DFT results

CaIr6Ge3Si (space group P-6m2) / DFT (r2SCAN) / mean Bader effective charge QB of Ca: 1.42 e / mean Bader effective charge QB of Ir: -0.70 e / mean Bader effective charge QB of Ge: 0.42 e / mean Bader effective charge QB of Si: 1.54 e
Sc7Sn3C2 (space group Cmmm) / DFT (r2SCAN) / mean Bader effective charge QB of Sc: 1.51 e / mean Bader effective charge QB of Sn: -1.96 e / mean Bader effective charge QB of C: -2.33 e